First-principles data

At the LAK level, YbMnIn5 intermetallic (P4/mmm) shows a cell volume (Z = 1) of 181.4 Å³. According to r2SCAN meta-GGA, Zn2SeS (P-4m2) has a unit cell volume of 84.40 Å³, a number of formula units Z of 1 and a volume per atom of 21.10 Å³. According to r2SCAN meta-GGA, Ca2Pd2Pb intermetallic (Fdd2) has a volume of the unit cell of 946.4 Å³ and a number of formula units Z of 8. At the DFT (PBEsol) level, Mg3LiAu2 (P-3m1) shows a conventional cell volume (6 atoms) of 103.8 Å³. According to r2SCAN+rVV10, Ba2GeS4 (P21/m) has a conventional cell volume of 382.2 Å³ and a number of formula units Z of 2. At the r2SCAN meta-GGA level, CdZn3S2Se2 (Cmm2) shows a conventional cell volume of 360.0 Å³ and a number of atoms in the cell of 16. According to r2SCAN meta-GGA, KPbIrH6 (potassium lead iridium hydride) (P3m1) has a unit-cell volume (9 atoms) of 118.9 Å³ and a volume per atom of 13.22 Å³. According to DFT (PBEsol), HfZr6In intermetallic (Amm2) has a unit cell volume (48 atoms) of 1052 Å³. According to r2SCAN+D3(BJ), HfZrSn6S16 (hafnium zirconium tin sulfide) (Cm) has a unit cell volume (48 atoms) of 1100 Å³ and a volume per atom of 22.92 Å³. At the r2SCAN+D3(BJ) level, V2SSe3 (Pmm2) shows a cell volume (12 atoms) of 236.0 Å³. According to DFT-LDA, rhombohedral graphite (carbon) has a cell volume V (hexagonal axes) of 50.19 Å³ and a number of atoms in the cell of 6. According to DFT (PBEsol), Mn4Pt4Ni5 intermetallic (I4/m) (remark: not the ground state) has a unit-cell volume of 326.8 Å³ and a number of formula units Z of 2. According to LDA+U, La2Ni2O5 (lanthanum nickel oxide) (P42/m) has a volume of the conventional unit cell of 222.5 Å³ and a number of atoms in the cell of 18. At the r2SCAN+rVV10 level, RaBa2Sb2 (radium barium antimonide) (Pnma) shows a cell volume of 892.6 Å³, a number of atoms in the cell of 20 and a volume per atom of 44.63 Å³. According to PET-OMat-S (machine-learned potential), AgInTeSe (Pc) has a unit cell volume (Z = 4) of 511.0 Å³. According to DFT (PBEsol), In6GaAlP8 (indium gallium aluminum phosphide) (R3m) has a unit-cell volume (hexagonal axes) of 1156 Å³ and a number of formula units Z of 3.